Computed values

[r2SCAN+U] Cr2SrBa2O6 (I4/mmm): energy above hull = 18 meV/atom, density = 5.76 g/cm³
[r2SCAN+rVV10] HgYRbS3 (Cmcm): energy above hull = 33 meV/atom, cohesive energy = 4.03 eV/atom, density = 4.91 g/cm³, formation energy with spin-orbit coupling = -1.511 eV/atom
[r2SCAN+rVV10] (NH4)2C4O4 (P21/c): energy above hull = 160 meV/atom, cohesive energy = 4.52 eV/atom, density = 1.63 g/cm³
[r2SCAN+rVV10] Cd5Te4S (R3m): energy above hull = 31 meV/atom, cohesive energy = 2.51 eV/atom, density = 5.63 g/cm³, formation energy with spin-orbit coupling = -0.533 eV/atom
[r²SCAN] Tm3CuO6 (P-1) (remark: 4f levels left out): energy above hull = 20 meV/atom, density = 9.05 g/cm³
[r2SCAN+rVV10] Li2Cs3Br3Cl2 (I4/mmm): energy above hull = 36 meV/atom, cohesive energy = 3.31 eV/atom, density = 3.60 g/cm³
[r2SCAN+U] Rb3NaMn2O8 (P-3m1): energy above hull = 14 meV/atom, density = 3.64 g/cm³
[r2SCAN+U+rVV10] Mn3HgCl8 (R-3m): energy above hull = 15 meV/atom, density = 3.81 g/cm³, formation energy with spin-orbit coupling = -1.401 eV/atom
[r²SCAN] RuPrBa2O6 (C2/m) (remark: 4f levels left out): energy above hull = 0.0 meV/atom, density = 6.54 g/cm³, net moment without 4f moments = 0.00 μB per formula unit
[r²SCAN] Ca2(CO3)F2 (Pbcn): energy above hull = 10 meV/atom, cohesive energy = 5.86 eV/atom, density = 3.17 g/cm³ [experiment: density 3.126 g/cm³ (brenkite, X-ray cell)]
[r2SCAN+rVV10] Ce2LiRbS4 (Cmcm): energy above hull = 0.0 meV/atom, cohesive energy = 5.04 eV/atom, density = 3.97 g/cm³
[r2SCAN+rVV10] AuHg2KCl8 (P-1): energy above hull = 48 meV/atom, cohesive energy = 2.35 eV/atom, density = 4.56 g/cm³, formation energy with spin-orbit coupling = -0.960 eV/atom